Simulation summary

Mn2Au3Al (P4mm) was studied in r²SCAN, where its magnetic moment per atom equals 1.45 μB/atom.
Zr2NiBi (P21/m) was studied in r²SCAN, where its magnetic moment per atom equals 0.00 μB/atom.
Within r²SCAN, Ti8Zn (I4/mmm) is found to have a magnetic moment per atom of 0.00 μB/atom.
Within r²SCAN, Y3Pd2 (R-3) is found to have a magnetic moment per atom of 0.00 μB/atom.
Within r²SCANh, Mg2PN3 (Cmc2_1) is found to have a magnetic moment per atom of 0.00 μB/atom.
Sr2Co2O5 (Ima2) was studied in B3LYP (remark: in its own antiferromagnetic order), where its magnetic moment per atom equals 0.00 μB/atom.
Sc2AlVO6 (R3) was studied in r²SCAN+U, where its magnetic moment per atom equals 0.00 μB/atom.
Within r²SCAN+U, Ga3VO6 (P-1) is found to have a magnetic moment per atom of 0.00 μB/atom.
Within LDA, Fe3Zn (R-3m) is found to have a magnetic moment per atom of 1.72 μB/atom.
Mn7C (C2/m) was studied in r²SCAN, where its magnetic moment per atom equals 0.00 μB/atom.
Within AM05, NiAg2Mn2O6 (R3) (at 6 GPa) is found to have a magnetic moment per atom of 0.18 μB/atom.
Within GGA-PBEsol, CrNi6Sn (P4/mmm) (-1% uniaxial strain along [001]) is found to have a magnetic moment per atom of 0.23 μB/atom.
Within r²SCAN, FeCu5 (C2/m) is found to have a magnetic moment per atom of 0.00 μB/atom.
Within r²SCAN+rVV10, Tl2Ag2UTe4 (C2/m) is found to have a magnetic moment per atom of 0.00 μB/atom.
SmRh3Ge2 (Imma) was studied in r²SCAN (remark: 4f moments left out), where its magnetic moment per atom equals 0.00 μB/atom.
Within r²SCAN+U, Ni2Mn3O8 (C2/m) is found to have a magnetic moment per atom of 0.38 μB/atom.
Within r²SCAN, MgIr3(SO4)6 (R3) is found to have a magnetic moment per atom of 0.03 μB/atom.
Within r²SCAN+U, Pb2MoO4 (P-42_1c) is found to have a magnetic moment per atom of 0.00 μB/atom.
Within PBEsol+SOC, MnCuCo4Sn2 (P4/mmm) is found to have a magnetic moment per atom of 0.67 μB/atom.
Within r²SCAN+U+rVV10, KBa2CrCl8 (P-1) is found to have a magnetic moment per atom of 0.00 μB/atom.
Within GGA-PBEsol, Ca3La2Fe2Nb2As2N6S (I4/mmm) is found to have a magnetic moment per atom of 0.00 μB/atom.
MoO2 (Fm-3m) was studied in r²SCAN+U, where its magnetic moment per atom equals 0.67 μB/atom.
Within LDA, CoCu5 (P4/mmm) is found to have a magnetic moment per atom of 0.26 μB/atom.
LaPuN2 (R-3m) was studied in r²SCAN, where its magnetic moment per atom equals 0.00 μB/atom.
Sm3ThP4 (Cmmm) was studied in r²SCAN (remark: 4f moments left out), where its magnetic moment per atom equals 0.00 μB/atom.
Within r²SCAN, TiMnGa4 (P4/mmm) is found to have a magnetic moment per atom of 0.00 μB/atom.
Ta2N (I41/amd) was studied in r²SCAN, where its magnetic moment per atom equals 0.00 μB/atom.
Within r²SCAN, Sr3Nb2As4 (C2/m) (remark: the magnetic order is undecided) is found to have a magnetic moment per atom of 0.00 μB/atom.
Within r²SCAN+rVV10, SiTe (Cmc2_1) is found to have a magnetic moment per atom of 0.00 μB/atom.
Os2FeAl (P-3m1) was studied in r²SCAN, where its magnetic moment per atom equals 0.00 μB/atom.
Gd(OH)Se (P21/m) was studied in r²SCAN, where its magnetic moment per atom equals 0.00 μB/atom.
YZrGa3 (Cmcm) was studied in r²SCAN, where its magnetic moment per atom equals 0.00 μB/atom.